DFT results

Within DFT-PBE, Mg2Co5NiB2 (P4/mbm) is found to have a unit cell volume of 212.8 Å³ and a number of formula units Z of 2.
Within DFT-r2SCAN, Ge1 N12 Si10 (#217) is found to have a unit-cell volume of 533.6 Å³, a number of formula units Z of 2 and a volume per atom of 11.60 Å³.
Within DFT-PBE, Cd2 Se1 Te1 (#166) is found to have a cell volume (hexagonal axes) of 311.5 Å³ and a number of formula units Z of 3.
C1 N2 Ta1 W2 (#8) was studied in DFT (LDA), where its unit-cell volume (12 atoms) equals 121.7 Å³.
Within SevenNet-0 (machine-learned potential), CaNiGe (P4/nmm) is found to have a unit cell volume (6 atoms) of 116.3 Å³.
Be3 Hg2 S1 Se4 (#160) was studied in BEEF-vdW, where its cell volume (hexagonal axes) equals 653.4 Å³, its number of atoms in the cell equals 30 and its volume per atom equals 21.78 Å³.
Within DFT-r2SCAN, Ni2 Pd1 Pt1 Si4 (#6) is found to have a unit-cell volume of 108.1 Å³, a number of atoms in the cell of 8 and a volume per atom of 13.52 Å³.
Within DFT-r2SCAN, TiS (P63/mmc) is found to have a volume of the conventional unit cell (Z = 2) of 59.31 Å³.
Al3 C3 Sc1 (#187) was studied in DFT-PBEsol, where its cell volume V (7 atoms) equals 93.29 Å³.
I1 Na2 O6 Sc1 (#148) was studied in MACE-MPA-0 (machine-learned potential), where its cell volume (hexagonal axes) equals 365.6 Å³ and its number of formula units Z equals 3.
Ga2 In1 O6 Sc1 (#164) was studied in DFT-PBEsol, where its volume of the unit cell (10 atoms) equals 112.4 Å³ and its volume per atom equals 11.24 Å³.
As2 O8 Sn1 Sr1 (#147) was studied in DFT-r2SCAN, where its cell volume V (12 atoms) equals 165.8 Å³.